La$_3$CS$_2$ [C2/c, monoclinic] | r²SCAN | ε$_2$ at 0.5 eV excluding the intraband (Drude) term 7.6 | ε$_2$ at 0.75 eV excluding the intraband (Drude) term 1.8 | ε$_2$ at 1 eV excluding the intraband (Drude) term 1.3 | ε$_2$ at 1.25 eV excluding the intraband (Drude) term 2.3 | ε$_2$ at 1.5 eV excluding the intraband (Drude) term 3.4 | ε$_2$ at 2 eV excluding the intraband (Drude) term 4.7
TiCoAl$_4$ [Amm2, orthorhombic] | MACE-MPA-0 (machine-learned potential) | frequency of the lowest Γ-point optical mode (negative values denote imaginary frequencies) 90.13 1/cm
GeNbS$_3$ [Pnma, orthorhombic] | r²SCAN+rVV10 | nearest-neighbour Ge–S distance 2.37 angstrom | nearest-neighbour Nb–S distance 2.43 angstrom
Zr$_2$InAl [P4/mmm, tetragonal] | r²SCAN | mean atomic volume 20.6 Å³/atom
Na$_2$HfCl$_6$ (sodium hexachlorohafnate) [R$\bar{3}$, rhombohedral] | r²SCAN+rVV10 shifted to the HSE06 gap | refractive index at 589 nm (E ⊥ c) 1.78 | refractive index for 589 nm light polarised parallel to the c-axis 1.76
amorphous Ta63Si24La13 oxide | r²SCAN+rVV10 (remark: a learned potential made the glass) | Born effective charge averaged over La atoms 4.40 e | Born effective charge averaged over O atoms -2.29 e | Born effective charge averaged over Si atoms 3.69 e | Born effective charge averaged over Ta atoms 5.89 e
Sc3TaN4 [Cmmm] | r²SCAN | E$_f$ -2.00 eV/atom
amorphous La70Hf30 oxide | r²SCAN+rVV10 (remark: a learned potential made the glass) | harmonic lattice specific heat C$_V$ at 100 K 0.154 J g⁻¹ K⁻¹ | harmonic lattice specific heat C$_V$ at 150 K 0.216 J g⁻¹ K⁻¹ | harmonic lattice specific heat C$_V$ at 200 K 0.260 J g⁻¹ K⁻¹ | harmonic lattice specific heat C$_V$ at 250 K 0.289 J g⁻¹ K⁻¹ | harmonic lattice specific heat C$_V$ at 300 K 0.309 J g⁻¹ K⁻¹ | harmonic lattice specific heat C$_V$ at 400 K 0.333 J g⁻¹ K⁻¹
BaAl$_4$O$_7$ [Pmn2$_1$, orthorhombic], vacant oxygen site, 4b (0.13 0.73 0.83), allowed μ$_i$ giving the lowest defect E$_{form}$ | r²SCAN with HSE06 band edges (remark: further charges may be stable) | formation energy at the VBM for charge state +2 -7.04 eV | formation energy at the VBM for charge state +1 -2.57 eV | formation energy at the VBM for charge state 0 0.70 eV
Sc2Zr3In10Pb5 [F222], (051) surface | r²SCAN | electron work function 3.89 eV
TlScGa$_2$Br$_6$ [R3, rhombohedral] | r²SCAN+rVV10 | ΔE(VB1–VB2) 0.70 eV
ThCu$_5$Sn [Pnma, orthorhombic] | r²SCAN | shortest Cu–Cu distance 2.51 angstrom | nearest-neighbour Cu–Sn distance 2.68 angstrom | nearest-neighbour Th–Cu distance 2.85 angstrom
Pt$_6$Cu$_5$As [C2/m, monoclinic] | r²SCAN | modulus of elasticity in shear 57 GPa | Young's modulus 155 GPa
Pr$_3$IrO$_7$ [Cmcm, orthorhombic] | r²SCAN | average Bader charge of Pr 2.22 e | average Bader charge of Ir 2.02 e | average Bader charge of O -1.24 e
crystalline W$_3$NbC$_4$/amorphous zirconia interface, with 4.5 interfacial O atoms per nm² | r²SCAN with HSE06 band edges (remark: a learned potential made the glass; doubtful) | Schottky barrier to the valence band 3.805 eV
ScNb$_3$N$_4$ [Pm$\bar{3}$m, cubic] | r²SCAN | modulus of elasticity in shear 158 GPa | Young's modulus 403 GPa